DFT results

compound, symmetry, functional, result
Ti4Au3Sn2, C2/m, r2SCAN meta-GGA, enthalpy of formation -0.40 eV/atom
Ag2CuSnTe4, Aem2, r2SCAN meta-GGA, density ρ 6.110 g cm⁻³; mean nearest-neighbor separation 2.663 Å; unit-cell edge length a 8.921 Å; b-axis length 8.842 Å; c lattice constant 12.52 Å